First-principles data

Q: What does PET-OMat-S (machine-learned potential) give for HfZr3O8 in C2/m?
A: The cell volume is 311.6 Å³ and the number of formula units Z is 2.

Q: What does r²SCAN+rVV10 give for C15H11N3O3 in P-1?
A: The unit cell volume is 604.8 Å³, the number of formula units Z is 2 and the volume per atom is 9.450 Å³.

Q: What does rev-vdW-DF2 give for Y2ZrInN in P4/mmm?
A: The unit cell volume is 102.9 Å³ and the number of formula units Z is 1.

Q: What does DFT-r2SCAN give for RbSnTe2F in P21/m?
A: The cell volume V (Z = 2) is 310.2 Å³ and the volume per atom is 31.02 Å³.

Task: estimate the DFT (LDA) result for Ti3Pd3Si2Ge in P-6.
Answer: unit cell volume 129.9 Å³ and number of formula units Z 1

Task: estimate the PET-MAD-S 1.6+D3(BJ) (machine-learned potential) result for Bi3SbTe6 in R3m.
Answer: unit cell volume (hexagonal axes) 1034 Å³ and number of atoms in the cell 30

Q: What does SevenNet-l3i5 (machine-learned potential) give for YRu2Si2 in I4/mmm?
A: The volume of the conventional unit cell is 168.4 Å³ and the number of formula units Z is 2.

Q: What does PET-MAD-S 1.6 (machine-learned potential) give for TaSb2VO10 in Amm2?
A: The conventional cell volume is 442.1 Å³ and the number of formula units Z is 2.

Q: What does DFT-PBEsol give for LaZnGa2 in Cmcm?
A: The unit cell volume (16 atoms) is 323.0 Å³.

Task: estimate the BLYP result for Ba3BeN2O in P4/mmm.
Answer: cell volume 152.7 Å³, number of formula units Z 1 and volume per atom 21.81 Å³

Task: estimate the LAK result for BaAu2 in P6/mmm.
Answer: cell volume 92.01 Å³ and number of atoms in the cell 3

Task: estimate the PBE+D3(BJ) result for WReS3Se in P3m1.
Answer: unit cell volume 108.0 Å³, number of atoms in the cell 6 and volume per atom 18.00 Å³